PET-OMAD-S (machine-learned potential) gives ZnCa₂As₂ (space group I4/mmm, No. 139) a unit cell volume of 270.8 Å³ and a number of atoms in the cell of 10. DFT (PBE) predicts that WGeSi (space group I4mm) has a unit cell volume (Z = 2) of 87.33 Å³. DFT (PBEsol) gives Pt₃V₅ (space group P4̄m2, No. 115) a unit cell volume of 109.9 Å³ and a number of atoms in the cell of 8. MACE-MPA-0 (machine-learned potential) predicts that Al₃S₄ (space group Fd3̄m, No. 227) has a unit cell volume (Z = 8) of 1026 Å³.